Computed values

r²SCAN+rVV10 predicts that the Mössbauer signal from 119Sn nuclei in Sr₃Pb₃SnS₈ in R3̄m has a δ(Sn) relative to CaSnO₃ or SnO₂ of 1.07 mm/s, a Mössbauer quadrupole splitting of tin of 0.09 mm/s, a Vzz at the Sn nucleus of -1.03 ×10²¹ V/m² and a Sn quadrupolar asymmetry parameter ηQ of 0.00.